Computed values

We ran r²SCAN on hexagonal Zr₆FeGa₂ [No. 189] and found that its net magnetic moment μ is 0.00 μ_B/atom.
When spinel MgV2O4 [Fd-3m] is calculated with mBEEF (remark: not the ground state), the net magnetic moment μ is 0.57 μ_B/atom.